{"compound": "Ba3Pd7In2", "space_group": "C2/m", "method": "PET-MAD-S 1.6 (machine-learned potential)", "conventional cell volume (24 atoms) [Å³]": 525.8}
{"compound": "W2Ni4Al3Ge3", "space_group": "I4/mmm", "method": "HSE06", "unit-cell volume (24 atoms) [Å³]": 312.8, "volume per atom [Å³]": 13.03}